* Sr2Nb2O7 (space group C2/m, #12): PET-OMAD-S (machine-learned potential) shear modulus (Hill average) 23.55 GPa, Young's modulus (Hill average) 64.49 GPa, Poisson's ratio (Hill average) 0.369, longitudinal speed of sound in a polycrystal 5.283 km/s, transverse speed of sound in a polycrystal 2.407 km/s, elastic Debye temperature 310.8 K
* CaTaN2 (space group R-3m, #166): PET-MAD-S 1.6 (machine-learned potential) shear modulus (Hill average) 141.3 GPa, Young's modulus (Hill average) 345.8 GPa, elastic constant C11 424.7 GPa, elastic constant C12 121.8 GPa, elastic constant C13 100.0 GPa, elastic constant C33 384.9 GPa
* LaFeCN (space group P4/nmm, #129): PET-OMat-S (machine-learned potential) shear modulus (Hill average) 67.60 GPa, Young's modulus (Hill average) 178.9 GPa, elastic constant C11 248.9 GPa, elastic constant C12 159.1 GPa, elastic constant C13 116.9 GPa, elastic constant C33 239.2 GPa
* Ti6SnPb (space group Pm-3), 1 + 1 superlattice: MACE-MPA-0 (machine-learned potential) shear modulus (Hill average) 39.09 GPa, Young's modulus (Hill average) 104.8 GPa, highest zone-centre vibration of the computed cell 302.6 cm⁻¹, Poisson's ratio (Hill average) 0.341, longitudinal speed of sound in a polycrystal 4.811 km/s, transverse speed of sound in a polycrystal 2.364 km/s
* HfTiGe2O8 (space group C2/m, #12): r²SCAN shear modulus (Hill average) 129.1 GPa, Young's modulus (Hill average) 328.4 GPa, Poisson's ratio (Hill average) 0.272, longitudinal speed of sound in a polycrystal 7.875 km/s, transverse speed of sound in a polycrystal 4.408 km/s
* Eu4O4SeS (space group C2/m): SevenNet-l3i5 (machine-learned potential) shear modulus (Hill average) 34.84 GPa, Young's modulus (Hill average) 89.58 GPa, highest zone-centre vibration of the computed cell 422.9 cm⁻¹, energy of mixing from Eu2O2S and Eu2O2Se in the P-3m1 structure 6.281 meV/atom, Poisson's ratio (Hill average) 0.285, longitudinal speed of sound in a polycrystal 4.095 km/s
* Cd5SSe4 (space group R3m, #160): Stillinger-Weber (force field) shear modulus (Hill average) 32.99 GPa, Young's modulus (Hill average) 82.49 GPa, elastic constant C11 101.7 GPa, elastic constant C12 33.40 GPa, elastic constant C13 29.87 GPa, elastic constant C33 105.3 GPa
* MgZr4Cu (space group P4/mmm): SevenNet-l3i5 (machine-learned potential) shear modulus (Hill average) 24.79 GPa, Young's modulus (Hill average) 67.07 GPa, elastic constant C11 102.6 GPa, elastic constant C12 62.02 GPa, elastic constant C13 66.82 GPa, elastic constant C33 88.20 GPa